Ti5Ga [Cmmm], on the lattice of Ti5Sn by r²SCAN → avg. NN distance r_NN 2.847 angstrom, average of the 12 shortest interatomic distances from the Ga site 2.933 angstrom
CoVO4 [C2/m], (001) surface, 11.8 Å film by r²SCAN → avg. NN distance r_NN 1.757 angstrom, slab thickness between the outermost nuclei 10.21 angstrom, minimum interatomic distance 1.635 angstrom
Zr2VCr [R-3m], using the Zr2VMo cell parameters by PBEsol → avg. NN distance r_NN 2.840 angstrom, average of the 8 shortest interatomic distances from the Cr site 2.862 angstrom
Au6Cd [R-3], on the lattice of Au6Ga by PBEsol → avg. NN distance r_NN 2.758 angstrom, average of the 8 shortest interatomic distances from the Cd site 2.822 angstrom